First-principles data

crystal & space group & theory & result \\
\hline
SnNiYb & Pnma, #62 & r2SCAN meta-GGA & unit cell volume (Z = 4) 240.4 Å³ \\
CuTa$_2$B$_2$ & Pmmn, #59 & r2SCAN meta-GGA & unit cell volume 913.6 Å³; number of atoms in the cell 80 \\
CaCu4Bi2 & R-3m & r2SCAN+SOC & unit cell volume (hexagonal axes, Z = 3) 409.8 Å³; volume per atom 19.51 Å³ \\
A-type yttrium oxide & - & MACE-MPA-0+D3(BJ) (machine-learned potential) & unit cell volume (5 atoms) 67.90 Å³ \\
CSi2 & P3m1 & PET-OMAD-S (machine-learned potential) & unit cell volume (12 atoms) 154.8 Å³ \\
NaO$_2$F$_2$ & C2/m, #12 & WC & unit cell volume (Z = 2) 128.3 Å³ \\
NbLiNCl & P$\bar{6}$m2, #187 & GGA-PBEsol & unit cell volume (8 atoms) 104.9 Å³ \\
Ti5Rh3 & P4/mmm & r2SCAN meta-GGA & unit cell volume (Z = 1) 121.0 Å³; volume per atom 15.12 Å³ \\
La2HgO4 & C2/m & HSE06 hybrid DFT & unit cell volume 493.6 Å³; number of formula units Z 4 \\
ordered Sb$_2$Te$_{1.5}$Se$_{1.5}$ & R3m, #160 & r2SCAN+rVV10 & unit cell volume (hexagonal axes, 30 atoms) 900.9 Å³; volume per atom 30.03 Å³ \\
RuPrBa$_2$O$_6$ & Fm$\bar{3}$m, #225 & r2SCAN meta-GGA & unit cell volume (Z = 4) 626.0 Å³ \\
In4N3Sb & Pm & r2SCAN meta-GGA & unit cell volume 155.3 Å³; number of formula units Z 1 \\
Ga$_2$Na$_2$As$_2$O$_7$ & P$\bar{3}$, #147 & r2SCAN+rVV10 & unit cell volume 191.8 Å³; number of atoms in the cell 13 \\
Al$_2$In$_3$P$_2$As$_3$ & R3m, #160 & r2SCAN meta-GGA & unit cell volume (hexagonal axes) 751.6 Å³; number of formula units Z 3 \\
Ni2Mn3V(PO4)6 & P1 & r2SCAN+U & unit cell volume 420.8 Å³; number of atoms in the cell 36 \\
GaAuZr$_4$N$_2$ & P$\bar{6}$m2, #187 & r2SCAN meta-GGA & unit cell volume (8 atoms) 130.5 Å³ \\
Pd$_4$Mg$_8$Ca & I4/mmm, #139 & r2SCAN meta-GGA & unit cell volume 498.9 Å³; number of atoms in the cell 26; volume per atom 19.19 Å³ \\
FeIrBr6 & P-31c & r2SCAN+U+rVV10 & unit cell volume 425.1 Å³; number of atoms in the cell 16 \\
Bi$_2$MgTe$_4$ & R$\bar{3}$m, #166 & HSE06+D3(BJ) & unit cell volume (hexagonal axes, Z = 3) 634.7 Å³; volume per atom 30.22 Å³ \\
LiNbSe3 & R-3 & r2SCAN meta-GGA & unit cell volume (hexagonal axes) 681.2 Å³; number of formula units Z 6 \\
B4 magnesium selenide & - & B1WC & unit cell volume (Z = 2) 103.4 Å³ \\
K$_3$CrAs$_2$O$_8$ & P$\bar{3}$m1, #164 & r2SCAN+U & unit cell volume 199.5 Å³; number of atoms in the cell 14; volume per atom 14.25 Å³ \\
Heusler AlFe$_2$V & - & r2SCAN meta-GGA & unit cell volume (16 atoms) 181.1 Å³ \\
Pb4SSeTe2 & Fmmm & PET-OMat-S (machine-learned potential) & unit cell volume (64 atoms) 2045 Å³; volume per atom 31.95 Å³ \\
Ta$_7$B$_2$ & Pmmn, #59 & r2SCAN meta-GGA & unit cell volume (72 atoms) 1084 Å³ \\
Sc$_4$SeO$_2$ & R$\bar{3}$m, #166 & r2SCAN meta-GGA & unit cell volume (hexagonal axes, Z = 3) 328.0 Å³ \\
WSnO$_5$ & Pm, #6 & GGA-PBE & unit cell volume 97.91 Å³; number of formula units Z 1 \\
PdAc$_4$O$_7$ & C2/m, #12 & r2SCAN meta-GGA & unit cell volume 408.7 Å³; number of formula units Z 2 \\
LaB$_4$C$_4$ & P$\bar{6}$m2, #187 & HSE06 hybrid DFT & unit cell volume 116.4 Å³; number of atoms in the cell 9; volume per atom 12.94 Å³ \\
Al$_2$Sc$_5$P$_7$ & C2/m, #12 & r2SCAN meta-GGA & unit cell volume 509.4 Å³; number of atoms in the cell 28 \\
Ga$_8$HgIr$_9$ & P4/nmm, #129 & r2SCAN meta-GGA & unit cell volume (Z = 2) 515.9 Å³; volume per atom 14.33 Å³ \\
RuZrLiP & F$\bar{4}$3m, #216 & PET-OMAD-S (machine-learned potential) & unit cell volume 221.9 Å³; number of formula units Z 4 \\